DFT results

La2RhPtP2 [P-6m2]; r2SCAN; unscreened Drude ħω_p 3.41 eV; lowest principal unscreened plasma frequency 0.79 eV; lowest plasmon energy 14.58 eV; solar absorptivity of the opaque material 50 %; visible light transmission (VLT) through a 10 nm film 45 %; hyperbolic spectral bandwidth Δ(ħω) 0.03 eV
Au4Al3Sn [Pmm2]; r2SCAN; unscreened Drude ħω_p 6.83 eV; lowest principal unscreened plasma frequency 5.19 eV; lowest plasmon energy 11.53 eV; localised surface plasmon Q factor (−ε1/ε2) for 633 nm light 0.71; solar absorptivity of the opaque material 24 %; visible light transmission (VLT) through a 10 nm film 18 %
Co2NiRh5 [No. 139]; r2SCAN; unscreened Drude ħω_p 6.39 eV; lowest principal unscreened plasma frequency 6.31 eV; lowest plasmon energy 8.60 eV; localised surface plasmon Q factor (−ε1/ε2) for 633 nm light 0.67; solar absorptivity of the opaque material 23 %; visible light transmission (VLT) through a 10 nm film 13 %
CaCu2Au10 [Fmmm]; r2SCAN; unscreened Drude ħω_p 5.45 eV; lowest principal unscreened plasma frequency 5.30 eV; localised surface plasmon Q factor (−ε1/ε2) for 633 nm light 1.2; solar absorptivity of the opaque material 28 %; visible light transmission (VLT) through a 10 nm film 40 %; hyperbolic spectral bandwidth Δ(ħω) 0.00 eV
Mg4ZnTa3N8 [No. 166]; r2SCAN; unscreened Drude ħω_p 3.25 eV; lowest principal unscreened plasma frequency 2.58 eV; lowest plasmon energy 1.22 eV; extent of the optically clear region above the plasmon energy 0.28 eV; solar absorptivity of the opaque material 70 %; visible light transmission (VLT) through a 10 nm film 75 %
Y2Pt3Si5 [Ibam]; r2SCAN; unscreened Drude ħω_p 2.95 eV; lowest principal unscreened plasma frequency 2.12 eV; lowest plasmon energy 17.94 eV; solar absorptivity of the opaque material 48 %; visible light transmission (VLT) through a 10 nm film 27 %; hyperbolic spectral bandwidth Δ(ħω) 0.00 eV
CaRu2Zn2B [No. 123]; r2SCAN; unscreened Drude ħω_p 3.21 eV; lowest principal unscreened plasma frequency 3.00 eV; lowest plasmon energy 5.29 eV; solar absorptivity of the opaque material 50 %; visible light transmission (VLT) through a 10 nm film 34 %; hyperbolic spectral bandwidth Δ(ħω) 0.00 eV
Lu3Ru2Hg [No. 123]; r2SCAN; unscreened Drude ħω_p 5.56 eV; lowest principal unscreened plasma frequency 5.43 eV; lowest plasmon energy 13.33 eV; localised surface plasmon Q factor (−ε1/ε2) for 633 nm light 0.01; solar absorptivity of the opaque material 42 %; visible light transmission (VLT) through a 10 nm film 35 %
HfPd5Si [No. 123]; r2SCAN; unscreened Drude ħω_p 3.01 eV; lowest principal unscreened plasma frequency 2.88 eV; solar absorptivity of the opaque material 45 %; visible light transmission (VLT) through a 10 nm film 13 %; hyperbolic spectral bandwidth Δ(ħω) 0.00 eV; avg. Im ε_inter for λ from 800 to 2500 nm 19
Dy3PbC [Pm-3m]; r2SCAN; unscreened Drude ħω_p 3.38 eV; lowest plasmon energy 14.03 eV; interband transition threshold 0.53 eV; solar absorptivity of the opaque material 54 %; visible light transmission (VLT) through a 10 nm film 28 %; avg. Im ε_inter for λ from 800 to 2500 nm 10
NbAuGa2 [No. 123]; r2SCAN; unscreened Drude ħω_p 4.92 eV; lowest principal unscreened plasma frequency 4.79 eV; lowest plasmon energy 15.46 eV; solar absorptivity of the opaque material 49 %; visible light transmission (VLT) through a 10 nm film 25 %; hyperbolic spectral bandwidth Δ(ħω) 0.00 eV
Pt5Ag2ZnB2 [No. 127]; r2SCAN; unscreened Drude ħω_p 4.44 eV; lowest principal unscreened plasma frequency 3.92 eV; lowest plasmon energy 15.61 eV; localised surface plasmon Q factor (−ε1/ε2) for 633 nm light 0.26; solar absorptivity of the opaque material 39 %; visible light transmission (VLT) through a 10 nm film 28 %